Q: What does r²SCAN + spin-orbit coupling give for p-type carriers in monoclinic nickel diphosphide in C2/c, monoclinic (remark: The undoped crystal's own electrons and holes change the coefficient by 10 μV/K or more up to 10¹⁹ per cm³ at 600 K and up to 10²⁰ at 900 K, and the second set's often at heavier doping and lower temperature too. Those values, of which some even have their sign reversed, hang on the gap, and on giving electrons and holes the same relaxation time. r2SCAN usually makes a gap too narrow)?
A: The Seebeck coefficient S at T = 900 K and doping concentration 1e+18 cm⁻³ is -167 μV/K, the Seebeck coefficient S at T = 900 K and doping concentration 1e+19 cm⁻³ is -71 μV/K, the Seebeck coefficient S at T = 900 K and doping concentration 1e+20 cm⁻³ is 332 μV/K and the Seebeck coefficient S at T = 900 K and doping concentration 1e+21 cm⁻³ is 199 μV/K.

Task: estimate the r²SCAN + spin-orbit coupling result for conduction electrons in orthorhombic-I hafnia in Pbca, orthorhombic.
Answer: Seebeck coefficient S at T = 900 K and doping concentration 1e+18 cm⁻³ -762 μV/K, Seebeck coefficient S at T = 900 K and doping concentration 1e+19 cm⁻³ -564 μV/K, Seebeck coefficient S at T = 900 K and doping concentration 1e+20 cm⁻³ -366 μV/K and Seebeck coefficient S at T = 900 K and doping concentration 1e+21 cm⁻³ -172 μV/K

Task: estimate the HSE06 + spin-orbit coupling result for p-type carriers in As5Te7I in Cm, monoclinic.
Answer: Seebeck coefficient S at T = 900 K and doping concentration 1e+18 cm⁻³ -195 μV/K, Seebeck coefficient S at T = 900 K and doping concentration 1e+19 cm⁻³ 125 μV/K, Seebeck coefficient S at T = 900 K and doping concentration 1e+20 cm⁻³ 269 μV/K and Seebeck coefficient S at T = 900 K and doping concentration 1e+21 cm⁻³ 95 μV/K

Q: What does HSE06 + spin-orbit coupling give for electrons in BeAlSiO4(OH) in P21/c?
A: The Seebeck coefficient S at T = 900 K and doping concentration 1e+18 cm⁻³ is -540 μV/K, the Seebeck coefficient S at T = 900 K and doping concentration 1e+19 cm⁻³ is -344 μV/K and the Seebeck coefficient S at T = 900 K and doping concentration 1e+20 cm⁻³ is -161 μV/K.

Task: estimate the r²SCAN + spin-orbit coupling result for conduction electrons in ThNCl (thorium nitride chloride) in P4/nmm, tetragonal.
Answer: Seebeck coefficient S at T = 900 K and doping concentration 1e+18 cm⁻³ -594 μV/K, Seebeck coefficient S at T = 900 K and doping concentration 1e+19 cm⁻³ -397 μV/K, Seebeck coefficient S at T = 900 K and doping concentration 1e+20 cm⁻³ -207 μV/K and Seebeck coefficient S at T = 900 K and doping concentration 1e+21 cm⁻³ -61 μV/K

Q: What does r²SCAN + spin-orbit coupling give for electrons in CdGa4As4Se in R3m?
A: The Seebeck coefficient S at T = 900 K and doping concentration 1e+18 cm⁻³ is -280 μV/K and the Seebeck coefficient S at T = 900 K and doping concentration 1e+19 cm⁻³ is -137 μV/K.

Task: estimate the r²SCAN + spin-orbit coupling result for p-type carriers in Cu6TaNbS8 (copper tantalum niobium sulfide) in P-4m2, tetragonal.
Answer: Seebeck coefficient S at T = 900 K and doping concentration 1e+18 cm⁻³ 750 μV/K, Seebeck coefficient S at T = 900 K and doping concentration 1e+19 cm⁻³ 552 μV/K, Seebeck coefficient S at T = 900 K and doping concentration 1e+20 cm⁻³ 356 μV/K and Seebeck coefficient S at T = 900 K and doping concentration 1e+21 cm⁻³ 169 μV/K

Q: What does r²SCAN + spin-orbit coupling give for p-type carriers in Sr3(BO3)As in P6_3/mmc, hexagonal?
A: The Seebeck coefficient S at T = 900 K and doping concentration 1e+18 cm⁻³ is 765 μV/K, the Seebeck coefficient S at T = 900 K and doping concentration 1e+19 cm⁻³ is 567 μV/K, the Seebeck coefficient S at T = 900 K and doping concentration 1e+20 cm⁻³ is 368 μV/K and the Seebeck coefficient S at T = 900 K and doping concentration 1e+21 cm⁻³ is 168 μV/K.

Task: estimate the HSE06 + spin-orbit coupling result for conduction electrons in KZn2(BO3)Cl2 in R32, rhombohedral.
Answer: Seebeck coefficient S at T = 900 K and doping concentration 1e+18 cm⁻³ -546 μV/K, Seebeck coefficient S at T = 900 K and doping concentration 1e+19 cm⁻³ -349 μV/K and Seebeck coefficient S at T = 900 K and doping concentration 1e+20 cm⁻³ -165 μV/K

Q: What does r²SCAN + spin-orbit coupling give for p-type carriers in TmMgGa intermetallic in P-62m, hexagonal (remark: The undoped crystal's own electrons and holes change the coefficient by 10 μV/K or more up to 10²⁰ per cm³ at 300 K, up to 10²¹ at 600 K and up to 10²¹ at 900 K, and the second set's often at heavier doping and lower temperature too. Those values, of which some even have their sign reversed, hang on the overlap, and on giving electrons and holes the same relaxation time. r2SCAN can close a real gap. In the DFT code and without spin-orbit coupling, HSE06 gives these bands no gap)?
A: The Seebeck coefficient S at T = 900 K and doping concentration 1e+18 cm⁻³ is -38 μV/K, the Seebeck coefficient S at T = 900 K and doping concentration 1e+19 cm⁻³ is -38 μV/K, the Seebeck coefficient S at T = 900 K and doping concentration 1e+20 cm⁻³ is -34 μV/K and the Seebeck coefficient S at T = 900 K and doping concentration 1e+21 cm⁻³ is 27 μV/K.

Q: What does r²SCAN + spin-orbit coupling give for conduction electrons in GaGeAsS in P3m1, trigonal (remark: The undoped crystal's own electrons and holes change the coefficient by 10 μV/K or more up to 10¹⁸ per cm³ at 900 K, and the second set's often at heavier doping and lower temperature too. Those values hang on the gap, and on giving electrons and holes the same relaxation time. r2SCAN usually makes a gap too narrow. HSE06 gives these bands a gap of 1.50 eV)?
A: The Seebeck coefficient S at T = 900 K and doping concentration 1e+18 cm⁻³ is -681 μV/K, the Seebeck coefficient S at T = 900 K and doping concentration 1e+19 cm⁻³ is -494 μV/K, the Seebeck coefficient S at T = 900 K and doping concentration 1e+20 cm⁻³ is -300 μV/K and the Seebeck coefficient S at T = 900 K and doping concentration 1e+21 cm⁻³ is -131 μV/K.

Q: What does HSE06 + spin-orbit coupling give for electrons in Zn3O(SO4)2 in Cmcm?
A: The Seebeck coefficient S at T = 900 K and doping concentration 1e+18 cm⁻³ is -535 μV/K, the Seebeck coefficient S at T = 900 K and doping concentration 1e+19 cm⁻³ is -339 μV/K and the Seebeck coefficient S at T = 900 K and doping concentration 1e+20 cm⁻³ is -156 μV/K.

Q: What does HSE06 + spin-orbit coupling give for conduction electrons in Ge2O3 in R-3, rhombohedral?
A: The Seebeck coefficient S at T = 900 K and doping concentration 1e+18 cm⁻³ is -771 μV/K, the Seebeck coefficient S at T = 900 K and doping concentration 1e+19 cm⁻³ is -573 μV/K, the Seebeck coefficient S at T = 900 K and doping concentration 1e+20 cm⁻³ is -374 μV/K and the Seebeck coefficient S at T = 900 K and doping concentration 1e+21 cm⁻³ is -176 μV/K.

Task: estimate the r²SCAN + spin-orbit coupling result for conduction electrons in Mg3Zr2TiN6 (magnesium zirconium titanium nitride) in C2/m, monoclinic (remark: The undoped crystal's own electrons and holes change the coefficient by 10 μV/K or more up to 10¹⁸ per cm³ at 900 K, and the second set's often at heavier doping and lower temperature too. Those values hang on the gap, and on giving electrons and holes the same relaxation time. r2SCAN usually makes a gap too narrow. HSE06 gives these bands a gap of 1.72 eV).
Answer: Seebeck coefficient S at T = 900 K and doping concentration 1e+18 cm⁻³ -627 μV/K, Seebeck coefficient S at T = 900 K and doping concentration 1e+19 cm⁻³ -463 μV/K, Seebeck coefficient S at T = 900 K and doping concentration 1e+20 cm⁻³ -270 μV/K and Seebeck coefficient S at T = 900 K and doping concentration 1e+21 cm⁻³ -102 μV/K

Q: What does r²SCAN + spin-orbit coupling give for conduction electrons in Ag2ZrTeO6 in R-3, rhombohedral?
A: The Seebeck coefficient S at T = 900 K and doping concentration 1e+18 cm⁻³ is -624 μV/K, the Seebeck coefficient S at T = 900 K and doping concentration 1e+19 cm⁻³ is -429 μV/K, the Seebeck coefficient S at T = 900 K and doping concentration 1e+20 cm⁻³ is -251 μV/K and the Seebeck coefficient S at T = 900 K and doping concentration 1e+21 cm⁻³ is -107 μV/K.

Q: What does r²SCAN + spin-orbit coupling give for holes in ScTiSbO6 in P-31c?
A: The Seebeck coefficient S at T = 900 K and doping concentration 1e+18 cm⁻³ is 880 μV/K, the Seebeck coefficient S at T = 900 K and doping concentration 1e+19 cm⁻³ is 681 μV/K, the Seebeck coefficient S at T = 900 K and doping concentration 1e+20 cm⁻³ is 483 μV/K and the Seebeck coefficient S at T = 900 K and doping concentration 1e+21 cm⁻³ is 285 μV/K.

Task: estimate the HSE06 + spin-orbit coupling result for p-type carriers in GeSi2S6 in C2/c, monoclinic.
Answer: Seebeck coefficient S at T = 900 K and doping concentration 1e+18 cm⁻³ 696 μV/K, Seebeck coefficient S at T = 900 K and doping concentration 1e+19 cm⁻³ 498 μV/K, Seebeck coefficient S at T = 900 K and doping concentration 1e+20 cm⁻³ 303 μV/K and Seebeck coefficient S at T = 900 K and doping concentration 1e+21 cm⁻³ 124 μV/K

Q: What does r²SCAN + spin-orbit coupling give for holes in CoAs2 in Pnnm (remark: The undoped crystal's own electrons and holes change the coefficient by 10 μV/K or more up to 10²¹ per cm³ at 300 K, up to 10²¹ at 600 K and up to 10²¹ at 900 K, and the second set's often at heavier doping and lower temperature too. Those values, of which some even have their sign reversed, hang on the overlap, and on giving electrons and holes the same relaxation time. r2SCAN can close a real gap. HSE06 gives these bands no gap)?
A: The Seebeck coefficient S at T = 900 K and doping concentration 1e+18 cm⁻³ is -23 μV/K, the Seebeck coefficient S at T = 900 K and doping concentration 1e+19 cm⁻³ is -23 μV/K, the Seebeck coefficient S at T = 900 K and doping concentration 1e+20 cm⁻³ is -23 μV/K and the Seebeck coefficient S at T = 900 K and doping concentration 1e+21 cm⁻³ is -25 μV/K.

Q: What does HSE06 + spin-orbit coupling give for holes in AsSe2 in C2/m?
A: The Seebeck coefficient S at T = 900 K and doping concentration 1e+18 cm⁻³ is 667 μV/K, the Seebeck coefficient S at T = 900 K and doping concentration 1e+19 cm⁻³ is 514 μV/K, the Seebeck coefficient S at T = 900 K and doping concentration 1e+20 cm⁻³ is 317 μV/K and the Seebeck coefficient S at T = 900 K and doping concentration 1e+21 cm⁻³ is 135 μV/K.

Q: What does HSE06 + spin-orbit coupling give for electrons in alpha-LaS2 in P21/c?
A: The Seebeck coefficient S at T = 900 K and doping concentration 1e+18 cm⁻³ is -519 μV/K, the Seebeck coefficient S at T = 900 K and doping concentration 1e+19 cm⁻³ is -323 μV/K and the Seebeck coefficient S at T = 900 K and doping concentration 1e+20 cm⁻³ is -144 μV/K.

Q: What does HSE06 + spin-orbit coupling give for holes in Bi3In5S12 in C2/m?
A: The Seebeck coefficient S at T = 900 K and doping concentration 1e+18 cm⁻³ is 726 μV/K, the Seebeck coefficient S at T = 900 K and doping concentration 1e+19 cm⁻³ is 527 μV/K, the Seebeck coefficient S at T = 900 K and doping concentration 1e+20 cm⁻³ is 329 μV/K and the Seebeck coefficient S at T = 900 K and doping concentration 1e+21 cm⁻³ is 136 μV/K.

Task: estimate the r²SCAN + spin-orbit coupling result for p-type carriers in Ba4Ta2WO12 (barium tantalum tungsten oxide) in R3m, rhombohedral (remark: The holes are so heavy that they may hop rather than move in bands, which the calculation assumes).
Answer: Seebeck coefficient S at T = 900 K and doping concentration 1e+18 cm⁻³ 856 μV/K, Seebeck coefficient S at T = 900 K and doping concentration 1e+19 cm⁻³ 658 μV/K, Seebeck coefficient S at T = 900 K and doping concentration 1e+20 cm⁻³ 459 μV/K and Seebeck coefficient S at T = 900 K and doping concentration 1e+21 cm⁻³ 259 μV/K

Task: estimate the r²SCAN + spin-orbit coupling result for holes in Sr2Ca2P2O in I4/mmm.
Answer: Seebeck coefficient S at T = 900 K and doping concentration 1e+18 cm⁻³ 717 μV/K, Seebeck coefficient S at T = 900 K and doping concentration 1e+19 cm⁻³ 519 μV/K, Seebeck coefficient S at T = 900 K and doping concentration 1e+20 cm⁻³ 322 μV/K and Seebeck coefficient S at T = 900 K and doping concentration 1e+21 cm⁻³ 139 μV/K

Task: estimate the r²SCAN + spin-orbit coupling result for conduction electrons in KMgAsO4·6H2O in Pmn2_1, orthorhombic.
Answer: Seebeck coefficient S at T = 900 K and doping concentration 1e+18 cm⁻³ -554 μV/K, Seebeck coefficient S at T = 900 K and doping concentration 1e+19 cm⁻³ -357 μV/K and Seebeck coefficient S at T = 900 K and doping concentration 1e+20 cm⁻³ -173 μV/K

Task: estimate the r²SCAN + spin-orbit coupling result for holes in Sr2PtO3 in Immm (remark: The undoped crystal's own electrons and holes change the coefficient by 10 μV/K or more up to 10¹⁹ per cm³ at 600 K and up to 10²⁰ at 900 K, and the second set's often at heavier doping and lower temperature too. Those values, of which some even have their sign reversed, hang on the gap, and on giving electrons and holes the same relaxation time. r2SCAN usually makes a gap too narrow. HSE06 gives these bands a gap of 1.98 eV).
Answer: Seebeck coefficient S at T = 900 K and doping concentration 1e+18 cm⁻³ -242 μV/K, Seebeck coefficient S at T = 900 K and doping concentration 1e+19 cm⁻³ -137 μV/K, Seebeck coefficient S at T = 900 K and doping concentration 1e+20 cm⁻³ 328 μV/K and Seebeck coefficient S at T = 900 K and doping concentration 1e+21 cm⁻³ 194 μV/K

Q: What does HSE06 + spin-orbit coupling give for conduction electrons in sylvanite (AgAuTe4)?
A: The Seebeck coefficient S at T = 900 K and doping concentration 1e+18 cm⁻³ is -24 μV/K, the Seebeck coefficient S at T = 900 K and doping concentration 1e+19 cm⁻³ is -54 μV/K, the Seebeck coefficient S at T = 900 K and doping concentration 1e+20 cm⁻³ is -171 μV/K and the Seebeck coefficient S at T = 900 K and doping concentration 1e+21 cm⁻³ is -93 μV/K.

Task: estimate the HSE06 + spin-orbit coupling result for conduction electrons in TiRuIrGa intermetallic in F-43m, cubic.
Answer: Seebeck coefficient S at T = 900 K and doping concentration 1e+18 cm⁻³ 114 μV/K, Seebeck coefficient S at T = 900 K and doping concentration 1e+19 cm⁻³ -82 μV/K, Seebeck coefficient S at T = 900 K and doping concentration 1e+20 cm⁻³ -377 μV/K and Seebeck coefficient S at T = 900 K and doping concentration 1e+21 cm⁻³ -202 μV/K

Q: What does r²SCAN + spin-orbit coupling give for p-type carriers in Zr3Pd4As4 (zirconium palladium arsenide) in Pm, monoclinic (remark: The undoped crystal's own electrons and holes change the coefficient by 10 μV/K or more up to 10²⁰ per cm³ at 300 K, up to 10²¹ at 600 K and up to 10²¹ at 900 K, and the second set's often at heavier doping and lower temperature too. Those values, of which some even have their sign reversed, hang on the overlap, and on giving electrons and holes the same relaxation time. r2SCAN can close a real gap. HSE06 gives these bands no gap)?
A: The Seebeck coefficient S at T = 900 K and doping concentration 1e+18 cm⁻³ is 6 μV/K, the Seebeck coefficient S at T = 900 K and doping concentration 1e+19 cm⁻³ is 6 μV/K, the Seebeck coefficient S at T = 900 K and doping concentration 1e+20 cm⁻³ is 10 μV/K and the Seebeck coefficient S at T = 900 K and doping concentration 1e+21 cm⁻³ is 37 μV/K.

Q: What does r²SCAN + spin-orbit coupling give for electrons in Sr3Se2S in P-3m1?
A: The Seebeck coefficient S at T = 900 K and doping concentration 1e+18 cm⁻³ is -636 μV/K, the Seebeck coefficient S at T = 900 K and doping concentration 1e+19 cm⁻³ is -438 μV/K, the Seebeck coefficient S at T = 900 K and doping concentration 1e+20 cm⁻³ is -245 μV/K and the Seebeck coefficient S at T = 900 K and doping concentration 1e+21 cm⁻³ is -85 μV/K.

Q: What does HSE06 + spin-orbit coupling give for p-type carriers in Ba2OSe in P4/nmm, tetragonal?
A: The Seebeck coefficient S at T = 900 K and doping concentration 1e+18 cm⁻³ is 767 μV/K, the Seebeck coefficient S at T = 900 K and doping concentration 1e+19 cm⁻³ is 569 μV/K, the Seebeck coefficient S at T = 900 K and doping concentration 1e+20 cm⁻³ is 372 μV/K and the Seebeck coefficient S at T = 900 K and doping concentration 1e+21 cm⁻³ is 186 μV/K.

Task: estimate the r²SCAN + spin-orbit coupling result for p-type carriers in Ca2Mg2As2O in I4/mmm, tetragonal.
Answer: Seebeck coefficient S at T = 900 K and doping concentration 1e+18 cm⁻³ 726 μV/K, Seebeck coefficient S at T = 900 K and doping concentration 1e+19 cm⁻³ 529 μV/K, Seebeck coefficient S at T = 900 K and doping concentration 1e+20 cm⁻³ 337 μV/K and Seebeck coefficient S at T = 900 K and doping concentration 1e+21 cm⁻³ 175 μV/K

Q: What does r²SCAN + spin-orbit coupling give for electrons in CaGeN2 in I-42d?
A: The Seebeck coefficient S at T = 900 K and doping concentration 1e+18 cm⁻³ is -493 μV/K, the Seebeck coefficient S at T = 900 K and doping concentration 1e+19 cm⁻³ is -298 μV/K and the Seebeck coefficient S at T = 900 K and doping concentration 1e+20 cm⁻³ is -126 μV/K.